Computed values

| crystal | symmetry | case | functional | electron mobility in the photodiode [cm²/Vs] | photodiode hole mobility μh [cm²/Vs] |
|---|---|---|---|---|---|
| MgZnGe2As4 | P2221, No. 17 | wavelength: 630, thickness: 500, diameter: 5, bias: 0, gap: HSE06, bands: semilocal | AMSET (on r2SCAN's bands) | 4930.3 | 390.0 |
| RbTaS2 | P63/mmc, No. 194 | wavelength: 850, thickness: 1500, diameter: 20, bias: 2, gap: HSE06, bands: hse06 | AMSET (on HSE06's bands) | 90.4 | 129.5 |
| Na2Si2S5 | Cmcm | - | AMSET (on r2SCAN's bands) | 4.6 | 1.8 |